DFT results

C15H14F2N2O (P21212)
functional: r2SCAN+rVV10 shifted to the HSE06 gap
n(0): 1.70
electronic part of the relative permittivity (εel): 2.89
real part of the complex refractive index at 589 nm: 1.73
long-wavelength birefringence: 0.044
birefringence Δn at 589 nm: 0.050
Abbe value: 29